Pt2NBr in P-4m2 by PET-OMAD-S (machine-learned potential) => conventional cell volume 64.91 Å³, number of atoms in the cell 4
Sn2CdBeAs4 in I-4 by DFT (PBEsol) => conventional cell volume 395.9 Å³, number of formula units Z 2
SnCu2Tl2Te4 in Ibam by DFT (r2SCAN) => conventional cell volume (Z = 4) 1111 Å³
K4U5O15(TeO3)2 in P-1 by DFT (r2SCAN) => conventional cell volume 548.2 Å³, number of formula units Z 1
MoTa8Tm7C16 in P-1 by DFT (r2SCAN) => conventional cell volume 397.8 Å³, number of atoms in the cell 32
MgS in I-43m by hybrid DFT (HSE06) => conventional cell volume (Z = 8) 455.3 Å³, volume per atom 28.46 Å³
Pt2Zr2S3Se5 in Pm by rev-vdW-DF2 => conventional cell volume (12 atoms) 264.6 Å³, volume per atom 22.05 Å³
ZnCu2GeTe2S2 in C2 by DFT (r2SCAN) => conventional cell volume 360.3 Å³, number of formula units Z 2
IrAcLu in I4/mmm by DFT (r2SCAN) => conventional cell volume (12 atoms) 320.4 Å³
MnLi2N2 in Ibam by DFT (r2SCAN) => conventional cell volume (20 atoms) 200.2 Å³
Hf3Ge3N8 in R3 by DFT (PBEsol) => conventional cell volume (hexagonal axes, Z = 3) 560.1 Å³
B2 AlCo by DFT (r2SCAN) => conventional cell volume 22.76 Å³, number of formula units Z 1, volume per atom 11.38 Å³